Calculated properties

## pyrite-type CuS2
LDA results
average DOS within approximately ±0.4 eV of the Fermi level: 0.477 states/eV per atom